Calculated properties

## Hg2Cd3S2Te3 (space group Imm2)
DFT (PBEsol) results
isotropic shear modulus μ (Hill approximation): 14.33 GPa
modulus of elasticity (Hill average): 39.08 GPa
ν$_H$: 0.364
longitudinal wave speed c$_L$ in a polycrystal: 3.210 km s⁻¹
transverse elastic wave velocity in the polycrystal: 1.485 km s⁻¹
elastic Debye temperature θ$_D$: 159.7 K

## CaAu$_4$Bi$_4$ (space group I4/m)
r²SCAN+rVV10 results
stiffness matrix element C$_{11}$: 69.1 GPa
stiffness matrix element C$_{12}$: 35.7 GPa
stiffness matrix element C$_{13}$: 52.1 GPa
stiffness matrix element C$_{33}$: 97.8 GPa
stiffness matrix element C$_{44}$: 4.8 GPa
stiffness matrix element C$_{66}$: 14.6 GPa